| formula | space group | system | method | remark | result |
|---|---|---|---|---|---|
| La3Bi2Se | Immm | on the lattice of La3Bi2Te | DFT (r2SCAN) | - | softest optical mode frequency at q = 0 (negative if unstable) 53.88 1/cm |
| NaLiZrSe3 | #12 | +1.6% (001) biaxial strain | PET-MAD-S 1.6 (machine-learned potential) | - | softest optical mode frequency at q = 0 (negative if unstable) 51.23 1/cm |
| NbO | Pm-3m | +0.5% uniaxial strain along [111] | DFT (r2SCAN) | - | softest optical mode frequency at q = 0 (negative if unstable) 130.5 1/cm |
| Nb5Mo3 | P4/mmm | at 6 GPa | DFT-PBEsol | - | softest optical mode frequency at q = 0 (negative if unstable) 61.59 1/cm |
| B2 CoFe | - | +2.4% (110) biaxial strain | MEAM (force field) | - | softest optical mode frequency at q = 0 (negative if unstable) 243.2 1/cm |
| CaSb2SnO6 | R3 | - | MACE-MPA-0 (machine-learned potential) | - | softest optical mode frequency at q = 0 (negative if unstable) 50.64 1/cm |
| KLaSeTe | #160 | - | DFT (r2SCAN) | - | softest optical mode frequency at q = 0 (negative if unstable) 87.94 1/cm; directionally averaged lattice thermal conductivity κL at 300 K 2.686 W/(m K); phonon thermal conductivity κph in the plane normal to c at 300 K 3.390 W/(m K); lattice thermal conductivity parallel to c (300 K) 1.278 W/(m K); average κL at 300 K (isotopically pure) 2.735 W/(m K) |
| Ti2VMoSi4 | #25 | - | DFT-PBEsol | - | softest optical mode frequency at q = 0 (negative if unstable) 120.1 1/cm; total EPC strength λ 0.507; mean free path of electrons at 300 K 6.318 nm |
| BaCaB2O5 | C2 | - | DFT-PBEsol | - | softest optical mode frequency at q = 0 (negative if unstable) -34.97 1/cm; mean clamped-ion dielectric constant 3.102; polarization-averaged long-wavelength refractive index 1.761 |
| L21 ScCo2Sn | - | at p = 20 GPa | optB86b-vdW | - | softest optical mode frequency at q = 0 (negative if unstable) 225.1 1/cm |
| Ca3MgF8 | #71 | - | DFT-PBEsol | - | softest optical mode frequency at q = 0 (negative if unstable) 48.54 1/cm; mean clamped-ion dielectric constant 2.125; polarization-averaged long-wavelength refractive index 1.458 |
| ZrTiZn | #123 | - | SevenNet-l3i5 (machine-learned potential) | - | softest optical mode frequency at q = 0 (negative if unstable) 77.66 1/cm |
| Pt2PbSn | #43 | - | DFT (r2SCAN) | - | softest optical mode frequency at q = 0 (negative if unstable) 44.52 1/cm |
| half-Heusler ZrRuTe | - | uniaxial strain ∥ [111]: +2.4%, transverse dimensions constant | PET-OMat-S (machine-learned potential) | - | softest optical mode frequency at q = 0 (negative if unstable) 160.6 1/cm |
| MgGd3O | #221 | - | DFT (r2SCAN) | not the ground state | softest optical mode frequency at q = 0 (negative if unstable) 88.84 1/cm |
| SrNiF6 | #166 | at p = 4 GPa | DFT (r2SCAN) | - | softest optical mode frequency at q = 0 (negative if unstable) -72.29 1/cm |
| beta-MoB2 | - | at p = 2.5 GPa | DFT-PBEsol | - | softest optical mode frequency at q = 0 (negative if unstable) 196.1 1/cm |
| WC-type RuB | - | -2% (10-10) biaxial strain | SG4 | - | softest optical mode frequency at q = 0 (negative if unstable) 589.5 1/cm |
| Ca2FeCo3Si2P2 | #5 | +2.4% equibiaxial strain in (001), other strain components zero | DFT (r2SCAN) | - | softest optical mode frequency at q = 0 (negative if unstable) 161.4 1/cm |
| Sr3SeTe2 | #164 | - | DFT-PBEsol | - | softest optical mode frequency at q = 0 (negative if unstable) 66.72 1/cm; mean clamped-ion dielectric constant 6.032; αV/3 (300 K) 15.01 ×10⁻⁶ K⁻¹; linear thermal expansivity normal to the c-axis at 300 K 15.39 ×10⁻⁶ K⁻¹; αc at 300 K 14.27 ×10⁻⁶ K⁻¹; Grüneisen parameter at 300 K 1.450 |
| ScTiCu4GaAl | #123 | - | DFT-PBEsol | - | softest optical mode frequency at q = 0 (negative if unstable) 63.12 1/cm; phonon-limited in-plane resistivity ρab at 300 K 15.93 μΩ cm; c-axis electron-phonon resistivity at 300 K 15.99 μΩ cm; total EPC strength λ 0.230; mean free path of electrons at 300 K 10.64 nm |
| SrMnZnP | #129 | - | DFT-PBEsol | - | softest optical mode frequency at q = 0 (negative if unstable) 35.03 1/cm |
| PtRh2Cd | Cmmm | on the lattice of PtRh2Zn | DFT (r2SCAN) | - | softest optical mode frequency at q = 0 (negative if unstable) 75.65 1/cm |
| Al2Se2S | #8 | lattice fixed to that of Ga2Se2S | r2SCAN+D3(BJ) | - | softest optical mode frequency at q = 0 (negative if unstable) 55.25 1/cm |
| Hf2V2C3N | Pmmm | - | DFT-PBEsol | - | softest optical mode frequency at q = 0 (negative if unstable) 125.9 1/cm |
| Y4Te3S4 | C2/m | - | PET-MAD-S 1.6 (machine-learned potential) | - | softest optical mode frequency at q = 0 (negative if unstable) 20.64 1/cm |
| Al3GaSb2Bi2 | #42 | - | DFT-PBEsol | - | softest optical mode frequency at q = 0 (negative if unstable) 45.18 1/cm |
| Cs2VI3F | #71 | - | HISS | - | softest optical mode frequency at q = 0 (negative if unstable) 28.30 1/cm |
| β-Sn | #141 | uniaxial strain ∥ [001]: +1%, transverse dimensions constant | PET-MAD-S 1.6 (machine-learned potential) | - | softest optical mode frequency at q = 0 (negative if unstable) 39.78 1/cm |
| NiAuSn | #139 | -1.5% axial strain in the [100] direction | SevenNet-0 (machine-learned potential) | - | softest optical mode frequency at q = 0 (negative if unstable) 40.69 1/cm |
| L10 NiPd | #123 | - | hybrid DFT (HSE06) | - | softest optical mode frequency at q = 0 (negative if unstable) 170.9 1/cm |
| half-Heusler HfPtGe | - | at p = 15 GPa | DFT (r2SCAN) | - | softest optical mode frequency at q = 0 (negative if unstable) 198.7 1/cm; directionally averaged lattice thermal conductivity κL at 300 K 27.65 W/(m K); average κL at 300 K (isotopically pure) 28.46 W/(m K) |